Simulation summary

With r2SCAN, we obtain for Ni3RuTi4 [P4/mmm] (remark: metallic, and in good metals electrons carry most of the heat) a bulk/shear modulus ratio of 3.57, a speed of sound (longitudinal) of 5.92 km s⁻¹, a transverse acoustic velocity of 2.67 km s⁻¹, an average sound velocity of 3.01 km s⁻¹, a characteristic Debye temperature Θ of 375 K and an amorphous limit of the lattice thermal conductivity of 1.1 W/mK. With r2SCAN, we obtain for Co2NbSb2Y [Pmn2_1] a bulk/shear modulus ratio of 1.69, a speed of sound (longitudinal) of 5.30 km s⁻¹, a transverse acoustic velocity of 3.05 km s⁻¹, an average sound velocity of 3.38 km s⁻¹, a characteristic Debye temperature Θ of 377 K and an amorphous limit of the lattice thermal conductivity of 0.89 W/mK. Calculations on ordered Hg0.25Cd0.75S [P-43m] with r2SCAN+rVV10 yield a bulk/shear modulus ratio of 4.10, a speed of sound (longitudinal) of 3.89 km s⁻¹, a transverse acoustic velocity of 1.67 km s⁻¹, an average sound velocity of 1.89 km s⁻¹, a characteristic Debye temperature Θ of 192 K and an amorphous limit of the lattice thermal conductivity of 0.47 W/mK. With r2SCAN, we obtain for boralsilite (Al16B6O37Si2) a bulk/shear modulus ratio of 1.74, a speed of sound (longitudinal) of 9.87 km s⁻¹, a transverse acoustic velocity of 5.63 km s⁻¹, an average sound velocity of 6.26 km s⁻¹, a characteristic Debye temperature Θ of 860 K and an amorphous limit of the lattice thermal conductivity of 2.5 W/mK. With r2SCAN, we obtain for Hf6MnSn2 [P-62m] (remark: metallic, and in good metals electrons carry most of the heat) a bulk/shear modulus ratio of 2.28, a speed of sound (longitudinal) of 3.84 km s⁻¹, a transverse acoustic velocity of 2.02 km s⁻¹, an average sound velocity of 2.26 km s⁻¹, a characteristic Debye temperature Θ of 244 K and an amorphous limit of the lattice thermal conductivity of 0.57 W/mK. With r2SCAN, we obtain for ClEuH [P4/nmm] a bulk/shear modulus ratio of 1.59, a speed of sound (longitudinal) of 3.86 km s⁻¹, a transverse acoustic velocity of 2.26 km s⁻¹, an average sound velocity of 2.50 km s⁻¹, a characteristic Debye temperature Θ of 281 K and an amorphous limit of the lattice thermal conductivity of 0.66 W/mK. With r2SCAN, we obtain for Al8Hf3Sc [R3m] (remark: metallic, and in good metals electrons carry most of the heat) a bulk/shear modulus ratio of 1.18, a speed of sound (longitudinal) of 6.32 km s⁻¹, a transverse acoustic velocity of 3.98 km s⁻¹, an average sound velocity of 4.38 km s⁻¹, a characteristic Debye temperature Θ of 505 K and an amorphous limit of the lattice thermal conductivity of 1.2 W/mK. With r2SCAN+rVV10, we obtain for La4GeBiN [Cmcm] (remark: metallic, and in good metals electrons carry most of the heat) a bulk/shear modulus ratio of 2.38, a speed of sound (longitudinal) of 3.78 km s⁻¹, a transverse acoustic velocity of 1.96 km s⁻¹, an average sound velocity of 2.20 km s⁻¹, a characteristic Debye temperature Θ of 213 K and an amorphous limit of the lattice thermal conductivity of 0.45 W/mK. With r2SCAN, we obtain for CuGaMnS4 [P4_122] a bulk/shear modulus ratio of 1.99, a speed of sound (longitudinal) of 5.94 km s⁻¹, a transverse acoustic velocity of 3.26 km s⁻¹, an average sound velocity of 3.64 km s⁻¹, a characteristic Debye temperature Θ of 418 K and an amorphous limit of the lattice thermal conductivity of 1.0 W/mK. With r2SCAN, we obtain for Au6GaPd [I4/mmm] (remark: metallic, and in good metals electrons carry most of the heat) a bulk/shear modulus ratio of 5.70, a speed of sound (longitudinal) of 3.32 km s⁻¹, a transverse acoustic velocity of 1.25 km s⁻¹, an average sound velocity of 1.42 km s⁻¹, a characteristic Debye temperature Θ of 165 K and an amorphous limit of the lattice thermal conductivity of 0.49 W/mK. With r2SCAN+rVV10, we obtain for C7H4CdN4O3 [P2_1/c] a bulk/shear modulus ratio of 3.39, a speed of sound (longitudinal) of 3.92 km s⁻¹, a transverse acoustic velocity of 1.80 km s⁻¹, an average sound velocity of 2.03 km s⁻¹, a characteristic Debye temperature Θ of 277 K and an amorphous limit of the lattice thermal conductivity of 0.88 W/mK. Calculations on BaCoNiP2 [I-4m2] with r2SCAN (remark: metallic, and in good metals electrons carry most of the heat) yield a bulk/shear modulus ratio of 1.68, a speed of sound (longitudinal) of 5.07 km s⁻¹, a transverse acoustic velocity of 2.92 km s⁻¹, an average sound velocity of 3.25 km s⁻¹, a characteristic Debye temperature Θ of 368 K and an amorphous limit of the lattice thermal conductivity of 0.88 W/mK. Calculations on CuS5SbSr2 [Cmc2_1] with r2SCAN yield a bulk/shear modulus ratio of 2.10, a speed of sound (longitudinal) of 4.29 km s⁻¹, a transverse acoustic velocity of 2.32 km s⁻¹, an average sound velocity of 2.59 km s⁻¹, a characteristic Debye temperature Θ of 270 K and an amorphous limit of the lattice thermal conductivity of 0.61 W/mK. Calculations on B2CrIr5Sc2 [P4/mbm] with r2SCAN (remark: metallic, and in good metals electrons carry most of the heat) yield a bulk/shear modulus ratio of 2.13, a speed of sound (longitudinal) of 5.34 km s⁻¹, a transverse acoustic velocity of 2.87 km s⁻¹, an average sound velocity of 3.20 km s⁻¹, a characteristic Debye temperature Θ of 402 K and an amorphous limit of the lattice thermal conductivity of 1.1 W/mK. With r2SCAN, we obtain for MgRh6Sb3Si [P-6m2] (remark: metallic, and in good metals electrons carry most of the heat) a bulk/shear modulus ratio of 4.91, a speed of sound (longitudinal) of 4.85 km s⁻¹, a transverse acoustic velocity of 1.94 km s⁻¹, an average sound velocity of 2.20 km s⁻¹, a characteristic Debye temperature Θ of 256 K and an amorphous limit of the lattice thermal conductivity of 0.74 W/mK. Calculations on GeNi3Y4 [Pmm2] with r2SCAN (remark: metallic, and in good metals electrons carry most of the heat) yield a bulk/shear modulus ratio of 3.21, a speed of sound (longitudinal) of 4.35 km s⁻¹, a transverse acoustic velocity of 2.04 km s⁻¹, an average sound velocity of 2.30 km s⁻¹, a characteristic Debye temperature Θ of 248 K and an amorphous limit of the lattice thermal conductivity of 0.62 W/mK. With r2SCAN, we obtain for Y4NiB14 [P4/mnc] (remark: metallic, and in good metals electrons carry most of the heat) a bulk/shear modulus ratio of 1.16, a speed of sound (longitudinal) of 9.19 km s⁻¹, a transverse acoustic velocity of 5.82 km s⁻¹, an average sound velocity of 6.40 km s⁻¹, a characteristic Debye temperature Θ of 876 K and an amorphous limit of the lattice thermal conductivity of 2.4 W/mK. With r2SCAN, we obtain for Y3Ni7P4 [C2/m] (remark: metallic, and in good metals electrons carry most of the heat) a bulk/shear modulus ratio of 1.79, a speed of sound (longitudinal) of 6.19 km s⁻¹, a transverse acoustic velocity of 3.51 km s⁻¹, an average sound velocity of 3.90 km s⁻¹, a characteristic Debye temperature Θ of 482 K and an amorphous limit of the lattice thermal conductivity of 1.3 W/mK. With r2SCAN, we obtain for C6NbSc3Ta2 [C2/m] (remark: metallic, and in good metals electrons carry most of the heat) a bulk/shear modulus ratio of 1.31, a speed of sound (longitudinal) of 7.89 km s⁻¹, a transverse acoustic velocity of 4.85 km s⁻¹, an average sound velocity of 5.35 km s⁻¹, a characteristic Debye temperature Θ of 702 K and an amorphous limit of the lattice thermal conductivity of 1.9 W/mK. Calculations on Au3Ca4Rh [R-3m] with r2SCAN (remark: metallic, and in good metals electrons carry most of the heat) yield a bulk/shear modulus ratio of 2.37, a speed of sound (longitudinal) of 3.42 km s⁻¹, a transverse acoustic velocity of 1.78 km s⁻¹, an average sound velocity of 1.99 km s⁻¹, a characteristic Debye temperature Θ of 210 K and an amorphous limit of the lattice thermal conductivity of 0.49 W/mK. Calculations on HfNi2Si [P6_3/mmc] with r2SCAN (remark: metallic, and in good metals electrons carry most of the heat) yield a bulk/shear modulus ratio of 1.90, a speed of sound (longitudinal) of 5.79 km s⁻¹, a transverse acoustic velocity of 3.22 km s⁻¹, an average sound velocity of 3.59 km s⁻¹, a characteristic Debye temperature Θ of 449 K and an amorphous limit of the lattice thermal conductivity of 1.2 W/mK. With r2SCAN, we obtain for YFeRuP2 [I-4m2] (remark: metallic, and in good metals electrons carry most of the heat) a bulk/shear modulus ratio of 1.48, a speed of sound (longitudinal) of 6.64 km s⁻¹, a transverse acoustic velocity of 3.96 km s⁻¹, an average sound velocity of 4.38 km s⁻¹, a characteristic Debye temperature Θ of 533 K and an amorphous limit of the lattice thermal conductivity of 1.3 W/mK. Calculations on Ba3CrO9Sb2 [P-3m1] with r2SCAN+U (remark: metallic, and in good metals electrons carry most of the heat) yield a bulk/shear modulus ratio of 1.56, a speed of sound (longitudinal) of 6.39 km s⁻¹, a transverse acoustic velocity of 3.75 km s⁻¹, an average sound velocity of 4.16 km s⁻¹, a characteristic Debye temperature Θ of 516 K and an amorphous limit of the lattice thermal conductivity of 1.3 W/mK. Calculations on AlGa2Sn [R-3m] with r2SCAN (remark: metallic, and in good metals electrons carry most of the heat) yield a bulk/shear modulus ratio of 2.45, a speed of sound (longitudinal) of 3.89 km s⁻¹, a transverse acoustic velocity of 2.00 km s⁻¹, an average sound velocity of 2.24 km s⁻¹, a characteristic Debye temperature Θ of 245 K and an amorphous limit of the lattice thermal conductivity of 0.59 W/mK. With r2SCAN, we obtain for Ba2LaNbO6 [Fm-3m] a bulk/shear modulus ratio of 2.88, a speed of sound (longitudinal) of 5.66 km s⁻¹, a transverse acoustic velocity of 2.76 km s⁻¹, an average sound velocity of 3.10 km s⁻¹, a characteristic Debye temperature Θ of 363 K and an amorphous limit of the lattice thermal conductivity of 0.96 W/mK. With r2SCAN, we obtain for Bi2Li8O10Pd [C2/m] a bulk/shear modulus ratio of 1.40, a speed of sound (longitudinal) of 5.32 km s⁻¹, a transverse acoustic velocity of 3.22 km s⁻¹, an average sound velocity of 3.56 km s⁻¹, a characteristic Debye temperature Θ of 487 K and an amorphous limit of the lattice thermal conductivity of 1.4 W/mK. With r2SCAN, we obtain for Cl6Na3Sc [P2_1/c] a bulk/shear modulus ratio of 1.97, a speed of sound (longitudinal) of 4.23 km s⁻¹, a transverse acoustic velocity of 2.33 km s⁻¹, an average sound velocity of 2.59 km s⁻¹, a characteristic Debye temperature Θ of 270 K and an amorphous limit of the lattice thermal conductivity of 0.60 W/mK. With r2SCAN+rVV10, we obtain for Ag3HfSc3Te8 [R-3m] a bulk/shear modulus ratio of 2.73, a speed of sound (longitudinal) of 3.38 km s⁻¹, a transverse acoustic velocity of 1.68 km s⁻¹, an average sound velocity of 1.88 km s⁻¹, a characteristic Debye temperature Θ of 185 K and an amorphous limit of the lattice thermal conductivity of 0.41 W/mK. Calculations on FeO8PtSr4 [Cmmm] with r2SCAN+U yield a bulk/shear modulus ratio of 1.85, a speed of sound (longitudinal) of 5.67 km s⁻¹, a transverse acoustic velocity of 3.17 km s⁻¹, an average sound velocity of 3.53 km s⁻¹, a characteristic Debye temperature Θ of 439 K and an amorphous limit of the lattice thermal conductivity of 1.2 W/mK. With r2SCAN+rVV10, we obtain for Ca2Sn2Bi3 [C2/m] (remark: metallic, and in good metals electrons carry most of the heat) a bulk/shear modulus ratio of 2.47, a speed of sound (longitudinal) of 2.92 km s⁻¹, a transverse acoustic velocity of 1.49 km s⁻¹, an average sound velocity of 1.67 km s⁻¹, a characteristic Debye temperature Θ of 156 K and an amorphous limit of the lattice thermal conductivity of 0.32 W/mK. With r2SCAN, we obtain for HfNbMnFe [P4mm] (remark: metallic, and in good metals electrons carry most of the heat) a bulk/shear modulus ratio of 2.06, a speed of sound (longitudinal) of 5.36 km s⁻¹, a transverse acoustic velocity of 2.91 km s⁻¹, an average sound velocity of 3.25 km s⁻¹, a characteristic Debye temperature Θ of 394 K and an amorphous limit of the lattice thermal conductivity of 1.0 W/mK. With r2SCAN, we obtain for Au2InLa [Pmmn] (remark: metallic, and in good metals electrons carry most of the heat) a bulk/shear modulus ratio of 6.35, a speed of sound (longitudinal) of 2.84 km s⁻¹, a transverse acoustic velocity of 1.03 km s⁻¹, an average sound velocity of 1.17 km s⁻¹, a characteristic Debye temperature Θ of 121 K and an amorphous limit of the lattice thermal conductivity of 0.33 W/mK.